First-principles data

monoclinic ordered Ga0.125Al0.875N (Cm, monoclinic) / r2SCAN / hole mass (at 2° from a): 0.45 m_e / hole mass (along b): 3.4 m_e / hole mass (at 2° from the normal to the ab plane): 3.5 m_e